Calculated properties

r²SCAN+rVV10 predicts that stannite SnHgCu₂Te₄ has a compliances at 0 K (S11 + S12) of 18.3 1/TPa, a compliances at 0 K (S13) of -11.7 1/TPa and a compliances at 0 K (S33) of 29.7 1/TPa.
r²SCAN gives BaCr2As2 (space group I4/mmm) a compliances at 0 K (S11 + S12) of 13.8 1/TPa, a compliances at 0 K (S13) of -7.57 1/TPa and a compliances at 0 K (S33) of 21.5 1/TPa.
r²SCAN predicts that tetragonal Al₂Y₃ (space group P4₂/mnm) has a compliances at 0 K (S11 + S12) of 8.45 1/TPa, a compliances at 0 K (S13) of -3.23 1/TPa and a compliances at 0 K (S33) of 12.6 1/TPa.
r²SCAN predicts that CuAu-ordered GaAlN2 (space group P-4m2) has a compliances at 0 K (S11 + S12) of 3.53 1/TPa, a compliances at 0 K (S13) of -1.88 1/TPa and a compliances at 0 K (S33) of 5.48 1/TPa.
r²SCAN+U predicts that rhombohedral Ni₄CaO₈ (space group R3̄m) has a compliances at 0 K (S11 + S12) of 3.07 1/TPa, a compliances at 0 K (S13) of -0.99 1/TPa and a compliances at 0 K (S33) of 8.22 1/TPa.